DFT results

* Sr-Au-Al compound Sr2AuAl (space group R3m, #160), neutral Sr vacancy (site 2 of 2), 52-site supercell, all Δμ = 0 relative to the elemental phases: GGA-PBEsol defect formation energy 1.90 eV
* In2Al2PAs3 (space group Amm2, #38), neutral Al on the P site, 32-site supercell, all Δμ = 0 relative to the elemental phases: mBEEF (remark: doubtful: it includes the strain energy of another functional's geometry) defect formation energy 3.12 eV
* Zr3Nb5C4N4 (space group P1, #1), neutral N vacancy (site 1 of 4), 32-site supercell, all Δμ = 0 relative to the elemental phases: PET-OMAD-S (machine-learned potential) defect formation energy 2.73 eV
* LaZr2Ir2 (space group I4/mmm), neutral La-on-Zr antisite, 25-atom cell, from the pure elements: PET-MAD-S 1.6 (machine-learned potential) defect formation energy 1.06 eV
* BaTa6O16 (space group Amm2), neutral Ta vacancy, site 2b at 0.5 0 0.41, Ta-rich: r²SCAN defect formation energy 14.84 eV
* Nb6C3N (space group R3), neutral Nb vacancy (site 1 of 2), 40-atom cell, from the pure elements: LDA (remark: doubtful: it includes the strain energy of another functional's geometry) defect formation energy 4.67 eV
* beryllium zinc selenide (BeZnSe2) (space group P-4m2, #115), neutral Zn vacancy, 32-site supercell, all Δμ = 0 relative to the elemental phases: BLYP (remark: doubtful: it includes the strain energy of another functional's geometry) defect formation energy 2.70 eV
* Pd4Cu3Sn2 (space group C2/m), neutral Sn vacancy, 36-atom cell, from the pure elements: HSE (remark: doubtful: it includes the strain energy of another functional's geometry) defect formation energy 2.45 eV
* Au3In4Sn2 (space group P-3m1), neutral Sn vacancy, 36-atom cell, from the pure elements: r²SCAN defect formation energy 0.53 eV
* Zr-Co-Au compound Zr3Co2Au (space group P4/mmm, #123), neutral Zr vacancy (13-fold site), 24-site supercell, all Δμ = 0 relative to the elemental phases: PET-OMat-S (machine-learned potential) defect formation energy 1.88 eV
* radium strontium fluoride (RaSr2F6) (space group I4/mmm, #139), neutral Ra vacancy, 36-site supercell, all Δμ = 0 relative to the elemental phases: GGA-PBEsol defect formation energy 12.76 eV
* Mg14CuAl (space group P-6m2), neutral Mg vacancy (next to 2 Cu and 10 Mg), 48-atom cell, from the pure elements: SG4 (remark: doubtful: it includes the strain energy of another functional's geometry) defect formation energy 0.81 eV
* PtSbAs (space group P213, #198), neutral Pt on the As site, 48-site supercell, all Δμ = 0 relative to the elemental phases: optB88-vdW (remark: doubtful: it includes the strain energy of another functional's geometry) defect formation energy 1.63 eV
* CdZn2Se2Te (space group P3m1, #156), neutral Zn vacancy (next to 1 Se and 3 Te), 24-site supercell, all Δμ = 0 relative to the elemental phases: HSE (remark: doubtful: it includes the strain energy of another functional's geometry) defect formation energy 3.36 eV
* ReO3-type AlF3, neutral He interstitial, supercell of 64 atoms, under aluminum-rich conditions: PET-OMAD-S (machine-learned potential) defect formation energy 0.26 eV
* scandium selenide (ScSe) (space group P63/mmc, #194), neutral Se vacancy, supercell of 36 atoms, under scandium-rich conditions: SevenNet-l3i5 (machine-learned potential) defect formation energy 1.19 eV
* Ba3Si6O9N4 (space group P3, #143), neutral Ba vacancy, 1c position, (x, y, z) = (2/3, 1/3, 0.19), barium-rich regime: r²SCAN defect formation energy 10.05 eV
* Ti2CGe (space group R-3m), neutral C interstitial, 28-atom cell, from the pure elements: r²SCAN defect formation energy 1.45 eV
* Hf2PtS4Se2 (space group P3m1, #156), neutral Se on the S site (site 1 of 4), 36-site supercell, all Δμ = 0 relative to the elemental phases: LAK (remark: doubtful: it includes the strain energy of another functional's geometry) defect formation energy 0.68 eV
* palladium cobalt tantalum selenide (PdCo2Ta4Se12), neutral Co on the Se site (site 3 of 6) in a sheet, 38-site supercell, all Δμ = 0 relative to the elemental phases: GGA-PBEsol defect formation energy 3.87 eV
* magnesium cadmium zinc selenide (MgCdZn2Se4) (space group Pmm2, #25), neutral Zn on the Cd site, 32-site supercell, all Δμ = 0 relative to the elemental phases: GGA-PBEsol defect formation energy -0.18 eV
* strontium nickel copper arsenide (Sr2NiCuAs2) (space group P-6m2, #187), neutral C interstitial, 24-site supercell, all Δμ = 0 relative to the elemental phases: GGA-PBEsol (remark: doubtful) defect formation energy 2.63 eV
* Sn8Ge2S9Se (space group P1, #1), neutral S on the Sn site (site 5 of 8), 40-site supercell, all Δμ = 0 relative to the elemental phases: LDA (remark: doubtful: it includes the strain energy of another functional's geometry) defect formation energy 1.79 eV
* Sn6GeSi5 (space group P3m1, #156), neutral Sn vacancy (site 5 of 6), 36-site supercell, all Δμ = 0 relative to the elemental phases: LDA (remark: doubtful: it includes the strain energy of another functional's geometry) defect formation energy 3.81 eV